formula; space group; system; theory; remark; result
Si0.125Ge0.875/Al0.75Ga0.25As on GaAs(110); -; -; HSE06+SOC; -; "valence band offset ΔEv (positive if lower in the second layer) 1.02 eV; calculated Eg(first layer) 0.764 eV; calculated Eg(second layer) 1.95 eV"
monoclinic La₄N₂Te₂Se; #12; 300 K; r2SCAN+rVV10; -; "κ_lat 2.9 W/(m K); lattice contribution to thermal conductivity in the isotopically pure limit 2.9 W/(m K); phonon thermal conductivity for a grain size of 100 nm 2.2 W/(m K); phonon thermal diffusivity 2.0 mm²/s; heat capacity at constant volume (Cv) 1.40 MJ/(m³ K); heat-capacity-weighted mean anharmonic linewidth relative to frequency (%) 1.4"
Ba2MgSeO6; Fm-3m; holes; r2SCAN+SOC; -; "thermopower at 300 K for a doping level of 1e+18 cm⁻³ 751 μV/K; thermopower at 300 K for a doping level of 1e+19 cm⁻³ 552 μV/K; thermopower at 300 K for a doping level of 1e+20 cm⁻³ 356 μV/K; thermopower at 300 K for a doping level of 1e+21 cm⁻³ 168 μV/K"
YGa3O6; R3; -; DFT-r2SCAN; -; calculated bandgap 3.61 eV
orthorhombic Ti₅Ag; #65; -; DFT-r2SCAN; -; magnetic moment per atom 0.00 Bohr magnetons per atom
monoclinic Ga₄Ge₃O₁₂; #12; (201̄) surface plane; DFT-r2SCAN; -; surface formation energy 0.96 J/m2
tetragonal CaCuSF; #129; -; DFT-r2SCAN; -; volume 15.0 A^3/atom
cubic TaCr₂; #227; uniaxial strain ε = -2% along [111]; DFT-HSE06; -; minimum optical phonon frequency ω_min at the Γ point (imaginary modes negative) 154.9 cm⁻¹
GaGeBi2; Fm-3m; -; DFT (LDA); -; volume 24.1 A^3/atom
orthorhombic EuLuCuTe₃; #63; -; r2SCAN+rVV10; -; CBM effective mass 0.60 mₑ
HfPo; F-43m; -; PET-MAD-S 1.6 (machine-learned potential); -; formation energy per atom 0.67 eV atom⁻¹
cubic InSb (100)/tetragonal InGaSb₂ (001) [zincblende (100)], fit 4; -; -; r2SCAN+rVV10; -; minimum distance across the interface 2.67 Å
monoclinic Ni₄Au₂Sn₇; #12; (100) surface plane, 13.2 Å thick film; r2SCAN+rVV10; -; electronic density of states near the Fermi level (within about 0.2 eV) 0.432 states/eV per atom
tetragonal Rb₂AuBr₅; #107; -; r2SCAN+rVV10; -; formation energy per atom -1.11 eV atom⁻¹
Cu2MgO4; Cmcm; -; DFT-r2SCAN; -; spacing between the uppermost valence band and the next one of like spin 0.25 eV
hexagonal KMo₃Se₃; #176; -; r2SCAN+SOC; The undoped crystal's own electrons and holes change the coefficient by 10 μV/K or more up to 10²⁰ per cm³ at 300 K, up to 10²⁰ at 600 K and up to 10²⁰ at 900 K, and the second set's often at heavier doping and lower temperature too. Those values, of which some even have their sign reversed, hang on the overlap, and on giving electrons and holes the same relaxation time. r2SCAN can close a real gap. HSE06 gives these bands no gap; "ratio of electrical conductivity to relaxation time at 300 K without doping 57 ×10¹⁸ per Ω m s; ratio of electrical conductivity to relaxation time at 600 K without doping 67 ×10¹⁸ per Ω m s; ratio of electrical conductivity to relaxation time at 900 K without doping 68 ×10¹⁸ per Ω m s"